{"formula": "hexagonal SrPt3Si2", "sg": "#194", "xc": "r2SCAN", "cell volume V (Z = 2) [Å³]": 222.8, "volume per atom [Å³]": 18.57}
{"formula": "TaNi2Al", "sg": "Fm-3m", "xc": "EAM (force field)", "unit-cell volume [Å³]": 219.1, "number of atoms in the cell": 16}
{"formula": "orthorhombic YLuInF7", "sg": "#38", "xc": "PBEsol", "unit cell volume (20 atoms) [Å³]": 331.5, "volume per atom [Å³]": 16.57}
{"formula": "Hf2Au", "sg": "I4/mmm", "xc": "vdW-DF-cx", "cell volume V (Z = 2) [Å³]": 119.0, "volume per atom [Å³]": 19.83}
{"formula": "monoclinic Na2Be2O3", "sg": "#14", "xc": "MACE-MPA-0+D3(BJ) (machine-learned potential)", "cell volume V [Å³]": 126.6, "number of formula units Z": 2, "volume per atom [Å³]": 9.043}
{"formula": "InAl2GeO6", "sg": "R-3", "xc": "r²SCAN+U", "volume of the unit cell (hexagonal axes) [Å³]": 693.6, "number of atoms in the cell": 60, "volume per atom [Å³]": 11.56}
{"formula": "rhombohedral Sm2PaPO4", "sg": "#166", "xc": "r2SCAN", "unit cell volume (hexagonal axes) [Å³]": 774.7, "number of atoms in the cell": 48}
{"formula": "quartz-type germania", "xc": "SevenNet-l3i5 (machine-learned potential)", "volume of the unit cell [Å³]": 129.7, "number of atoms in the cell": 9}
{"formula": "Y2BiO2", "sg": "I4/mmm", "xc": "MACE-MPA-0 (machine-learned potential)", "cell volume [Å³]": 205.4, "number of formula units Z": 2, "volume per atom [Å³]": 20.54}
{"formula": "tetragonal KCaSb", "sg": "#129", "xc": "HSE06", "cell volume V [Å³]": 236.2, "number of atoms in the cell": 6}
{"formula": "monoclinic TaNb2PO10", "sg": "#6", "xc": "r2SCAN", "cell volume [Å³]": 182.9, "number of formula units Z": 1}
{"formula": "orthorhombic ordered NbAs0.5P0.5", "sg": "#44", "xc": "LDA", "volume of the conventional unit cell [Å³]": 129.0, "number of atoms in the cell": 8, "volume per atom [Å³]": 16.12}